[r2SCAN] PaZn2Cs3O6 (space group P-3m1): theoretical Eg^dir (with SOC) = 2.91 eV